DFT results

Task: estimate the DFT-r2SCAN result for Cs3F6La [R-3].
Answer: volume of the conventional unit cell (hexagonal axes, Z = 3) 777.0 Å³

Task: estimate the DFT-PBEsol result for Ag3Hf2Pt2Sc [Amm2].
Answer: volume of the conventional unit cell (16 atoms) 294.9 Å³ and volume per atom 18.43 Å³